DFT results

We ran r2SCAN+SOC on NaHg2InS4 in I-42m and found that its hole-band spin splitting is 0.00 meV, its valence-band spin-splitting coefficient α is 0.10 eV Å, its spin splitting of the conduction band is 0.00 meV and its linear spin-splitting coefficient of the conduction band is 0.23 eV Å.
We ran r2SCAN+SOC on RbGaAl2Br8 in No. 148 and found that its hole-band spin splitting is 0.00 meV, its valence-band spin-splitting coefficient α is 0.00 eV Å, its spin splitting of the conduction band is 0.00 meV and its linear spin-splitting coefficient of the conduction band is 0.00 eV Å.
We ran r2SCAN+SOC on FrLaS2 in R-3m and found that its hole-band spin splitting is 0.00 meV, its valence-band spin-splitting coefficient α is 0.00 eV Å, its spin splitting of the conduction band is 0.00 meV and its linear spin-splitting coefficient of the conduction band is 0.00 eV Å.
When SbO(AsO4) in P212121 is calculated with r2SCAN+SOC, the hole-band spin splitting is 0.00 meV and the spin splitting of the conduction band is 0.00 meV.
We ran r2SCAN+SOC on HgInSeBr in No. 156 and found that its hole-band spin splitting is 45 meV, its spin splitting of the conduction band is 7 meV and its linear spin-splitting coefficient of the conduction band is 0.34 eV Å.
When Rb2Zn(CO3)2 in No. 12 is calculated with r2SCAN+SOC, the hole-band spin splitting is 0.00 meV, the valence-band spin-splitting coefficient α is 0.00 eV Å, the spin splitting of the conduction band is 0.00 meV and the linear spin-splitting coefficient of the conduction band is 0.00 eV Å.
We ran r2SCAN+SOC on CuInSiSe4 in No. 82 and found that its hole-band spin splitting is 0.00 meV, its valence-band spin-splitting coefficient α is 0.15 eV Å and its spin splitting of the conduction band is 0.00 meV.
We ran r2SCAN+SOC on Tl2Pb2Se3 in No. 12 and found that its hole-band spin splitting is 0.00 meV, its valence-band spin-splitting coefficient α is 0.00 eV Å, its spin splitting of the conduction band is 0.00 meV and its linear spin-splitting coefficient of the conduction band is 0.00 eV Å.
We ran r2SCAN+SOC on LaAg2InF8 in P2/m and found that its hole-band spin splitting is 0.00 meV, its valence-band spin-splitting coefficient α is 0.00 eV Å, its spin splitting of the conduction band is 0.00 meV and its linear spin-splitting coefficient of the conduction band is 0.00 eV Å.
When FrCaP in No. 129 is calculated with r2SCAN+SOC, the hole-band spin splitting is 0.00 meV, the valence-band spin-splitting coefficient α is 0.00 eV Å, the spin splitting of the conduction band is 0.00 meV and the linear spin-splitting coefficient of the conduction band is 0.00 eV Å.
When SrAu2GeSe2S2 in No. 5 is calculated with r2SCAN+SOC, the hole-band spin splitting is 33 meV, the valence-band spin-splitting coefficient α is 0.26 eV Å, the spin splitting of the conduction band is 6 meV and the linear spin-splitting coefficient of the conduction band is 0.27 eV Å.
When KCdAsF6 in No. 149 is calculated with r2SCAN+SOC, the hole-band spin splitting is 1 meV and the spin splitting of the conduction band is 70 meV.
When Bi2TiO5 in No. 15 is calculated with r2SCAN+SOC, the hole-band spin splitting is 0.00 meV, the valence-band spin-splitting coefficient α is 0.00 eV Å, the spin splitting of the conduction band is 0.00 meV and the linear spin-splitting coefficient of the conduction band is 0.00 eV Å.
We ran r2SCAN+SOC on C13H15N5O2S in P-1 and found that its hole-band spin splitting is 0.00 meV, its valence-band spin-splitting coefficient α is 0.00 eV Å, its spin splitting of the conduction band is 0.00 meV and its linear spin-splitting coefficient of the conduction band is 0.00 eV Å.
We ran r2SCAN+SOC on Zr(SeO3)2 in P21/c and found that its hole-band spin splitting is 0.00 meV, its valence-band spin-splitting coefficient α is 0.00 eV Å, its spin splitting of the conduction band is 0.00 meV and its linear spin-splitting coefficient of the conduction band is 0.00 eV Å.
When RbTiSe2S in P-1 is calculated with r2SCAN+SOC, the hole-band spin splitting is 0.00 meV, the valence-band spin-splitting coefficient α is 0.00 eV Å, the spin splitting of the conduction band is 0.00 meV and the linear spin-splitting coefficient of the conduction band is 0.00 eV Å.
When Ba4HfO6 in No. 167 is calculated with r2SCAN+SOC, the hole-band spin splitting is 0.00 meV, the valence-band spin-splitting coefficient α is 0.00 eV Å, the spin splitting of the conduction band is 0.00 meV and the linear spin-splitting coefficient of the conduction band is 0.00 eV Å.
When Pb2ThF8 in No. 12 is calculated with r2SCAN+SOC, the hole-band spin splitting is 0.00 meV, the valence-band spin-splitting coefficient α is 0.00 eV Å, the spin splitting of the conduction band is 0.00 meV and the linear spin-splitting coefficient of the conduction band is 0.00 eV Å.
We ran r2SCAN+SOC on K2PbTh2Te6 in No. 12 and found that its hole-band spin splitting is 0.00 meV, its valence-band spin-splitting coefficient α is 0.00 eV Å, its spin splitting of the conduction band is 0.00 meV and its linear spin-splitting coefficient of the conduction band is 0.00 eV Å.
We ran r2SCAN+SOC on CsSb(PO4)2 in No. 147 and found that its hole-band spin splitting is 0.00 meV, its valence-band spin-splitting coefficient α is 0.00 eV Å, its spin splitting of the conduction band is 0.00 meV and its linear spin-splitting coefficient of the conduction band is 0.00 eV Å.
When SrAcTcN4 in No. 11 is calculated with r2SCAN+SOC, the hole-band spin splitting is 0.00 meV, the valence-band spin-splitting coefficient α is 0.00 eV Å, the spin splitting of the conduction band is 0.00 meV and the linear spin-splitting coefficient of the conduction band is 0.00 eV Å.
When hexagonal RbZnF3 in P63/mmc is calculated with r2SCAN+SOC, the hole-band spin splitting is 0.00 meV, the valence-band spin-splitting coefficient α is 0.00 eV Å, the spin splitting of the conduction band is 0.00 meV and the linear spin-splitting coefficient of the conduction band is 0.00 eV Å.
We ran r2SCAN+SOC on BiInSe3 in No. 36 and found that its hole-band spin splitting is 98 meV and its spin splitting of the conduction band is 150 meV.
We ran r2SCAN+SOC on YCuOS in No. 59 and found that its hole-band spin splitting is 0.00 meV, its valence-band spin-splitting coefficient α is 0.00 eV Å, its spin splitting of the conduction band is 0.00 meV and its linear spin-splitting coefficient of the conduction band is 0.00 eV Å.